Calculated properties

formula & symmetry & method & remark & result & lab value \\
\hline
Ca$_{3}$SiO$_{5}$ & P6$_{3}$mc & HSE & - & electronic dielectric constant 2.88; refractive index (RI) 1.70; birefringence Δn 0.000; electronic zero-frequency reflectivity R(0) 0.067; α$_{e}$ 11.3 Å³ per formula unit & Ca3SiO5 (alite): refractive index 1.718 (at 589 nm); Ca3SiO5 (hatrurite, R3m): size of the birefringence 0.006 (at 589 nm, approximate value, natural mineral) \\
Ba$_{2}$SrSi$_{6}$O$_{12}$N$_{2}$ & P$\bar{3}$ & HSE & - & electronic dielectric constant 2.86; refractive index (RI) 1.69; birefringence Δn 0.001; electronic zero-frequency reflectivity R(0) 0.066; α$_{e}$ 28.4 Å³ per formula unit & - \\
Sr$_{4}$CoSbO$_{8}$ & Cmmm & r2SCAN+U and HSE06 & has imaginary modes & electronic dielectric constant 3.85; ε$_{ionic}$ 15.7; refractive index (RI) 1.96; birefringence Δn 0.108; electronic zero-frequency reflectivity R(0) 0.106; α$_{e}$ 22.9 Å³ per formula unit & - \\
sulvanite-type Cu$_{3}$TaSe$_{4}$ & P$\bar{4}$3m & HSEsol & - & electronic dielectric constant 5.97; min. optical phonon freq. (Γ point) 73 1/cm; highest zone-centre vibrational frequency including the LO shift 295 1/cm & - \\
AgAlSiS$_{4}$ & I$\bar{4}$ & r²SCAN & - & electronic dielectric constant 4.95; ε$_{ionic}$ 2.41; refractive index (RI) 2.22; birefringence Δn 0.015; electronic zero-frequency reflectivity R(0) 0.144; α$_{e}$ 21.0 Å³ per formula unit & - \\
Sm3AlS6 & Cmc21 & r²SCAN & - & electronic dielectric constant 5.76; min. optical phonon freq. (Γ point) 69 1/cm; highest zone-centre vibrational frequency including the LO shift 474 1/cm; average frequency of the IR-active modes 176 1/cm & - \\
BiGaO$_{3}$ & Pmc2$_{1}$ & r²SCAN & - & electronic dielectric constant 5.15; min. optical phonon freq. (Γ point) 41 1/cm; highest zone-centre vibrational frequency including the LO shift 718 1/cm; average frequency of the IR-active modes 76 1/cm & - \\
Rb3Au3Sb2 & R-3m & r2SCAN and r2SCAN+rVV10 & - & electronic dielectric constant 8.05; ε$_{ionic}$ 5.49; refractive index (RI) 2.84; birefringence Δn 0.275; electronic zero-frequency reflectivity R(0) 0.229; α$_{e}$ 43.2 Å³ per formula unit & - \\